Computed values

Bi$_2$SeS$_2$ [Immm]
functional: r²SCAN+rVV10
ΔE$_f$: -0.37 eV atom⁻¹

MnCoF$_6$ [R$\bar{3}$]
functional: r2SCAN
ΔE$_f$: -2.55 eV atom⁻¹

MnAuTe$_4$ [C2/m]
functional: r²SCAN+rVV10
ΔE$_f$: -0.21 eV atom⁻¹

SrIn4 [C2/m]
functional: r2SCAN
ΔE$_f$: -0.41 eV atom⁻¹